First-principles data

| compound | space group | method | result |
|---|---|---|---|
| PtRu2O6 | P-3m1 | r²SCAN | electrons per atom (filled shells, Pt 5d) 7.6; band centre from the valence band top (filled shells, Pt 5d) -4.56 eV; electrons per atom (filled shells, Ru 4d) 6.0; band centre from the valence band top (filled shells, Ru 4d) -3.92 eV; electrons per atom (filled shells, O 2p) 4.8; band centre from the valence band top (filled shells, O 2p) -4.98 eV |
| Li2W2O7 | P-1 | r²SCAN | electrons per atom (filled shells, W 5d) 3.1; band centre from the valence band top (filled shells, W 5d) -3.76 eV; electrons per atom (filled shells, O 2p) 4.9; band centre from the valence band top (filled shells, O 2p) -2.11 eV |
| Pd3Ga2 | I4/mmm | r²SCAN | electrons per atom (filled shells, Pd 4d) 9.3; band centre from the Fermi level (filled shells, Pd 4d) -3.38 eV; electrons per atom (filled shells, Ga 4s) 1.0; band centre from the Fermi level (filled shells, Ga 4s) -7.64 eV; electrons per atom (filled shells, Ga 4p) 2.1; band centre from the Fermi level (filled shells, Ga 4p) -4.23 eV |
| Sr6MgRu2O12 | C2/m | r²SCAN | electrons per atom (filled shells, Ru 4d) 5.6; band centre from the valence band top (filled shells, Ru 4d) -4.29 eV; electrons per atom (filled shells, O 2p) 5.2; band centre from the valence band top (filled shells, O 2p) -2.32 eV |
| Gd2V2O7 | Fd-3m | r²SCAN+U | electrons per atom (filled shells, Gd 5d) 1.1; band centre from the valence band top (filled shells, Gd 5d) -4.22 eV; electrons per atom (filled shells, Gd 4f) 7.1; band centre from the valence band top (filled shells, Gd 4f) -3.49 eV; electrons per atom (filled shells, V 3d) 2.9; band centre from the valence band top (filled shells, V 3d) -3.43 eV |
| RbCdI3·H2O | Cc | r²SCAN+rVV10 | electrons per atom (filled shells, Rb 4p) 6.0; band centre from the valence band top (filled shells, Rb 4p) -9.46 eV; electrons per atom (filled shells, Cd 4d) 10; band centre from the valence band top (filled shells, Cd 4d) -7.54 eV; electrons per atom (filled shells, O 2p) 5.0; band centre from the valence band top (filled shells, O 2p) -4.49 eV |
| Rh2NiSi | Fm-3m | r²SCAN | electrons per atom (filled shells, Rh 4d) 8.4; band centre from the Fermi level (filled shells, Rh 4d) -3.38 eV; electrons per atom (filled shells, Ni 3d) 8.7; band centre from the Fermi level (filled shells, Ni 3d) -2.26 eV; electrons per atom (filled shells, Si 3p) 2.8; band centre from the Fermi level (filled shells, Si 3p) -5.11 eV |
| LiLa2ThS5 | Cmc21 | r²SCAN | electrons per atom (filled shells, La 5d) 1.7; electrons per atom (filled shells, La 4f) 0.2; band centre from the Fermi level (filled shells, La 4f) -3.21 eV; electrons per atom (filled shells, Th 6d) 2.5; electrons per atom (filled shells, Th 5f) 0.6; band centre from the Fermi level (filled shells, Th 5f) -3.55 eV |
| RbAuPo | Pmma | r²SCAN+rVV10 | electrons per atom (filled shells, Rb 4p) 6.0; band centre from the valence band top (filled shells, Rb 4p) -11.71 eV; electrons per atom (filled shells, Au 5d) 9.7; band centre from the valence band top (filled shells, Au 5d) -3.97 eV; electrons per atom (filled shells, Po 6p) 4.7; band centre from the valence band top (filled shells, Po 6p) -2.11 eV |
| TbRuAsO | P4/nmm | r²SCAN | electrons per atom (filled shells, Tb 5d) 1.4; band centre from the Fermi level (filled shells, Tb 5d) -4.63 eV; electrons per atom (filled shells, Ru 4d) 7.5; band centre from the Fermi level (filled shells, Ru 4d) -2.44 eV; electrons per atom (filled shells, As 4s) 1.6; band centre from the Fermi level (filled shells, As 4s) -11.75 eV |
| IrPdIn2 | Fm-3m | r²SCAN | electrons per atom (filled shells, Ir 5d) 8.3; band centre from the Fermi level (filled shells, Ir 5d) -2.52 eV; electrons per atom (filled shells, Pd 4d) 9.4; band centre from the Fermi level (filled shells, Pd 4d) -3.38 eV; electrons per atom (filled shells, In 5s) 1.0; band centre from the Fermi level (filled shells, In 5s) -7.02 eV |
| La8CO4N3 | R-3m | r²SCAN | electrons per atom (filled shells, O 2p) 4.8; band centre from the Fermi level (filled shells, O 2p) -4.76 eV; electrons per atom (filled shells, N 2p) 4.0; band centre from the Fermi level (filled shells, N 2p) -2.73 eV |
| NpCr2Si2C | P4/mmm | r²SCAN | electrons per atom (filled shells, Np 6d) 2.6; electrons per atom (filled shells, Np 5f) 4.1; band centre from the Fermi level (filled shells, Np 5f) -0.84 eV; electrons per atom (filled shells, Cr 3d) 5.1; band centre from the Fermi level (filled shells, Cr 3d) -2.57 eV; electrons per atom (filled shells, Si 3p) 2.7 |
| MgIn2(BO3)2 | P-1 | r²SCAN | electrons per atom (filled shells, In 5s) 0.9; band centre from the valence band top (filled shells, In 5s) -4.41 eV; electrons per atom (filled shells, In 5p) 1.0; band centre from the valence band top (filled shells, In 5p) -3.49 eV; electrons per atom (filled shells, B 2p) 1.0; band centre from the valence band top (filled shells, B 2p) -5.52 eV |
| Na4CoBr6 | Cc | r²SCAN+U+rVV10 | electrons per atom (filled shells, Co 3d) 7.3; band centre from the valence band top (filled shells, Co 3d) -2.94 eV; electrons per atom (filled shells, Br 4p) 5.7; band centre from the valence band top (filled shells, Br 4p) -1.14 eV |
| Pd6PtAg | Fm-3m | r²SCAN | electrons per atom (filled shells, Pd 4d) 9.3; band centre from the Fermi level (filled shells, Pd 4d) -2.47 eV; electrons per atom (filled shells, Pt 5d) 9.0; band centre from the Fermi level (filled shells, Pt 5d) -2.90 eV; electrons per atom (filled shells, Ag 4d) 9.8; band centre from the Fermi level (filled shells, Ag 4d) -4.09 eV |
| Ra2Cu2O3 | C2/m | r²SCAN | electrons per atom (filled shells, Cu 3d) 9.5; band centre from the valence band top (filled shells, Cu 3d) -1.81 eV; electrons per atom (filled shells, O 2p) 5.3; band centre from the valence band top (filled shells, O 2p) -2.88 eV |
| UIn3 | Pm-3m | r²SCAN | electrons per atom (filled shells, In 5p) 1.8; band centre from the Fermi level (filled shells, In 5p) -2.93 eV |
| Ti2VMo5 | I4/mmm | r²SCAN | electrons per atom (filled shells, Ti 3d) 2.9; band centre from the Fermi level (filled shells, Ti 3d) -1.51 eV; electrons per atom (filled shells, V 3d) 3.8; band centre from the Fermi level (filled shells, V 3d) -1.46 eV; electrons per atom (filled shells, Mo 4d) 5.3; band centre from the Fermi level (filled shells, Mo 4d) -2.07 eV |
| Ba2AsTe4 | P21/m | r²SCAN+rVV10 | electrons per atom (filled shells, Ba 5p) 6.0; band centre from the Fermi level (filled shells, Ba 5p) -13.34 eV; electrons per atom (filled shells, As 4s) 1.8; band centre from the Fermi level (filled shells, As 4s) -11.31 eV; electrons per atom (filled shells, As 4p) 3.2; band centre from the Fermi level (filled shells, As 4p) -4.23 eV |
| La3ZnSn2 | Pnma | r²SCAN | electrons per atom (filled shells, La 5d) 2.2; band centre from the Fermi level (filled shells, La 5d) -1.50 eV; electrons per atom (filled shells, La 4f) 0.1; band centre from the Fermi level (filled shells, La 4f) -1.14 eV; electrons per atom (filled shells, Zn 3d) 9.9; band centre from the Fermi level (filled shells, Zn 3d) -7.34 eV |
| Ba3Rh2In3 | Cmcm | r²SCAN | electrons per atom (filled shells, In 5p) 2.4; band centre from the Fermi level (filled shells, In 5p) -1.87 eV |
| Ca2MnRh3As4 | P-4m2 | r²SCAN | electrons per atom (filled shells, As 4p) 3.8; band centre from the Fermi level (filled shells, As 4p) -3.98 eV |
| Sr3Ca5Mn8O21 | P1 | r²SCAN+U | electrons per atom (filled shells, Mn 3d) 4.9; band centre from the Fermi level (filled shells, Mn 3d) -4.38 eV; electrons per atom (filled shells, O 2p) 5.2; band centre from the Fermi level (filled shells, O 2p) -3.52 eV |